Simulation summary

When interstitial Tm in LaTmO3 (space group Pnma) is calculated with HSE06 (remark: 4f levels left out), the trap level Et − Ev (-1/0) is 5.26 eV, the trap depth Ec − Et (-1/0) is 1.19 eV, the trap level Et − Ev (-2/-1) is 5.38 eV, the trap depth Ec − Et (-2/-1) is 1.07 eV, the trap level Et − Ev (-3/-2) is 5.47 eV and the trap depth Ec − Et (-3/-2) is 0.98 eV.
When interstitial H in BaAgSb (space group P63/mmc) is calculated with r²SCAN+rVV10 with HSE06 band edges, the trap level Et − Ev (-1/0) is 0.01 eV and the trap depth Ec − Et (-1/0) is 0.50 eV.
When F on O's site in K4SnO4 (space group P-1) (site 2i at 0.03 0.8 0.88) is calculated with r²SCAN with HSE06 band edges (remark: further charges may be stable), the trap level Et − Ev (-1/+1) is 3.16 eV and the trap depth Ec − Et (-1/+1) is 0.85 eV.
When a substitutional N impurity at the O site (NO) in O14P5Sb (space group Pnma, #62) (8d: 0.12, 0.5, 0.68) is calculated with HSE06, the trap level Et − Ev (-1/0) is 1.01 eV and the trap depth Ec − Et (-1/0) is 5.31 eV.
We ran r²SCAN+rVV10 with HSE06 band edges on a substitutional vanadium impurity at the Na site in NaRbS (space group P4/nmm, #129) (remark: further charges may be stable) and found that its trap level Et − Ev (+1/+2) is 1.69 eV, its trap depth Ec − Et (+1/+2) is 1.77 eV, its trap level Et − Ev (0/+1) is 3.18 eV and its trap depth Ec − Et (0/+1) is 0.29 eV.
When Ge on the S site (GeS) in olivine-type GeMg2S4 (8d: 0.17, 0.52, 0.25) is calculated with r²SCAN with HSE06 band edges, the trap level Et − Ev (+2/+3) is 0.85 eV, the trap depth Ec − Et (+2/+3) is 2.65 eV, the trap level Et − Ev (+1/+2) is 1.39 eV, the trap depth Ec − Et (+1/+2) is 2.11 eV, the trap level Et − Ev (0/+1) is 1.90 eV and the trap depth Ec − Et (0/+1) is 1.59 eV.
When Ni on Ta's site in Na2Ta4O11 (space group R-3c) (site 18e at 0.36 0 0.25) is calculated with r²SCAN with HSE06 band edges (remark: further charges may be stable), the trap level Et − Ev (+2/+3) is 0.22 eV, the trap depth Ec − Et (+2/+3) is 4.80 eV, the trap level Et − Ev (+1/+2) is 0.95 eV, the trap depth Ec − Et (+1/+2) is 4.06 eV, the trap level Et − Ev (-1/+1) is 1.25 eV and the trap depth Ec − Et (-1/+1) is 3.76 eV.
We ran r²SCAN+rVV10 with HSE06 band edges on a Ba vacancy defect (VBa) in Ba3In2P4 (space group C2/c, #15) (reduced coordinates (0, 0.1, 0.25), position 4e) and found that its trap level Et − Ev (+2/+4) is 0.16 eV, its trap depth Ec − Et (+2/+4) is 1.66 eV, its trap level Et − Ev (0/+2) is 0.28 eV, its trap depth Ec − Et (0/+2) is 1.54 eV, its trap level Et − Ev (-2/0) is 0.39 eV and its trap depth Ec − Et (-2/0) is 1.43 eV.
We ran HSE06 on a substitutional Sn impurity at the Bi site (SnBi) in BiBrO2Sr (space group Cmcm, #63) and found that its trap level Et − Ev (0/+1) is 1.59 eV, its trap depth Ec − Et (0/+1) is 2.66 eV, its trap level Et − Ev (-1/0) is 2.07 eV and its trap depth Ec − Et (-1/0) is 2.18 eV.
We ran HSE06 on Mg on Ga's site in Ga2Te3 (space group Cc) (site 4a at 0 0.09 0) and found that its trap level Et − Ev (-1/0) is 0.03 eV and its trap depth Ec − Et (-1/0) is 1.32 eV.
We ran r²SCAN+rVV10 with HSE06 band edges on a substitutional Br impurity at the Se site (BrSe) in spinel MgSe4Y2 and found that its trap level Et − Ev (0/+1) is 2.13 eV and its trap depth Ec − Et (0/+1) is 0.04 eV.
We ran HSE06 on a Se vacancy defect (VSe) in CdMgSeTe (space group R3m, #160) (remark: further charges may be stable) and found that its trap level Et − Ev (0/+2) is 0.74 eV and its trap depth Ec − Et (0/+2) is 1.09 eV.
We ran r²SCAN+rVV10 with HSE06 band edges on a Sb interstitial (Sb_i) in Al4As3Sb (space group P-43m, #215) (remark: further charges may be stable) and found that its trap level Et − Ev (+1/+3) is 0.20 eV, its trap depth Ec − Et (+1/+3) is 1.16 eV, its trap level Et − Ev (-1/+1) is 1.06 eV and its trap depth Ec − Et (-1/+1) is 0.30 eV.
We ran r²SCAN with HSE06 band edges on a substitutional Sn impurity at the Sb site (SnSb) in MgO4Sb2 (space group P4_2/mbc, #135) (remark: further charges may be stable) and found that its trap level Et − Ev (-1/0) is 1.58 eV and its trap depth Ec − Et (-1/0) is 1.84 eV.
When a substitutional Al impurity at the Si site (AlSi) in AgCdCuSe4Si (space group I-4, #82) is calculated with DD-RSH-CAM, the trap level Et − Ev (-1/0) is 0.69 eV and the trap depth Ec − Et (-1/0) is 1.16 eV.
We ran HSE06 on a substitutional N impurity at the O site (NO) in Au2BaO8Sr4 (space group I4/mmm, #139) and found that its trap level Et − Ev (0/+1) is 1.06 eV, its trap depth Ec − Et (0/+1) is 1.96 eV, its trap level Et − Ev (-1/0) is 2.20 eV and its trap depth Ec − Et (-1/0) is 0.82 eV.